Compound; Space group; experimental value; Method; Result
orthorhombic MgCd3Te4 (magnesium cadmium telluride); Amm2, No. 38; -; r²SCAN+rVV10; "density 5.28 g/cc; energy above the convex hull of competing phases 2 meV per atom; cohesion energy 2.62 eV per atom"
monoclinic tungsten dioxide; -; density = 10.82 g/cm³ (δ, theoretical (X-ray) density); r²SCAN+U; density 10.58 g/cc